Simulation summary

r²SCAN+rVV10 run on P-3m1 SrMg2As2(0001) on Fm-3m Cs2SnCl6(111) finished: work of separation = 0.525 J/m², shortest distance across = 2.44 Å, interface dipole = -1.29 eV
r²SCAN+rVV10 run on Fm-3m Rh(110) on P-3m1 SnSe2(0001) (remark: this method failed a lab check: work of separation) finished: work of separation = 2.54 J/m²
r²SCAN+rVV10 run on Na2Se (110) [Fm-3m] on Cu2ZnSiTe4 (110) [I-42m] finished: work of separation = 0.68 J/m², shortest distance across = 2.29 Å, interface dipole = -0.65 eV
r²SCAN+rVV10 run on RuAl2 (111) [Fddd] on As2Te3 (001) [C2/m], lattice match 2 finished: work of separation = 1.80 J/m², shortest distance across = 2.44 Å, interface dipole = 0.0761 eV